{"compound": "HfV6Ge6", "space_group": "P6/mmm", "method": "r²SCAN", "unit cell volume [Å³]": 192.8, "number of atoms in the cell": 13, "volume per atom [Å³]": 14.83}
{"compound": "InGaAl8As10", "space_group": "Cm", "method": "PBE", "unit cell volume [Å³]": 964.2, "number of atoms in the cell": 40}
{"compound": "LaSi2TaO8", "space_group": "I-4m2", "method": "SevenNet-l3i5 (machine-learned potential)", "unit cell volume (Z = 2) [Å³]": 288.8}
{"compound": "Cu6SnWSeS7", "space_group": "R3m", "method": "PET-MAD-S 1.6 (machine-learned potential)", "unit cell volume (hexagonal axes, 48 atoms) [Å³]": 969.7, "volume per atom [Å³]": 20.20}
{"compound": "Sr(PF6)F", "space_group": "P4212", "method": "r²SCAN", "unit cell volume [Å³]": 232.7, "number of atoms in the cell": 18}
{"compound": "Sc2OS", "space_group": "R-3m", "method": "PBEsol", "unit cell volume (hexagonal axes, Z = 3) [Å³]": 165.5}
{"compound": "TaNb4N5", "space_group": "Amm2", "method": "PET-OMat-S (machine-learned potential)", "unit cell volume [Å³]": 221.6, "number of atoms in the cell": 20}
{"compound": "GaIn6Sb2As5", "space_group": "R3m", "method": "PBEsol", "unit cell volume (hexagonal axes, Z = 3) [Å³]": 1227}
{"compound": "LuNi2B2C", "space_group": "I4/mmm", "method": "RPBE", "unit cell volume [Å³]": 130.2, "number of formula units Z": 2, "volume per atom [Å³]": 10.85}
{"compound": "CdMgCl4", "space_group": "I-4", "method": "PBE", "unit cell volume [Å³]": 389.0, "number of formula units Z": 2}
{"compound": "Bi3InS6", "space_group": "R3m", "method": "optB86b-vdW", "unit cell volume (hexagonal axes) [Å³]": 754.5, "number of formula units Z": 3}
{"compound": "Rh2Al9", "space_group": "P21/c", "method": "PBEsol", "unit cell volume [Å³]": 350.3, "number of atoms in the cell": 22}
{"compound": "ScGaN2", "space_group": "P3m1", "method": "PW91", "unit cell volume [Å³]": 106.1, "number of atoms in the cell": 8}
{"compound": "ReRu3Co2", "space_group": "Amm2", "method": "PBEsol", "unit cell volume (Z = 2) [Å³]": 149.2}
{"compound": "ReO3-type CaHfF6", "method": "SevenNet-l3i5 (machine-learned potential)", "unit cell volume [Å³]": 625.8, "number of atoms in the cell": 32}
{"compound": "orthorhombic perovskite NaNiF3", "method": "r2SCAN+U", "unit cell volume (Z = 4) [Å³]": 225.6, "volume per atom [Å³]": 11.28}
{"compound": "Mo3Rh5", "space_group": "Amm2", "method": "HISS+SOC", "unit cell volume (Z = 2) [Å³]": 221.8, "volume per atom [Å³]": 13.86}
{"compound": "SnI2Cl4", "space_group": "C222", "method": "PBE", "unit cell volume [Å³]": 725.1, "number of atoms in the cell": 14}
{"compound": "fluorite CdF2", "method": "PBEsol+D3", "unit cell volume (12 atoms) [Å³]": 155.3}
{"compound": "AlOCl", "space_group": "Pmmn", "method": "r2SCAN+rVV10", "unit cell volume [Å³]": 88.32, "number of atoms in the cell": 6}
{"compound": "YCl3", "space_group": "C2/m", "method": "r2SCAN+rVV10", "unit cell volume (Z = 4) [Å³]": 479.4}
{"compound": "tetragonal TlInTe2", "space_group": "I4/mcm", "method": "optB86b-vdW", "unit cell volume [Å³]": 523.0, "number of atoms in the cell": 16}
{"compound": "Mn5O8", "space_group": "Imm2", "method": "r2SCAN+U", "unit cell volume [Å³]": 293.5, "number of atoms in the cell": 26}
{"compound": "SrSn3S4", "space_group": "Pm", "method": "r²SCAN", "unit cell volume (Z = 1) [Å³]": 204.2}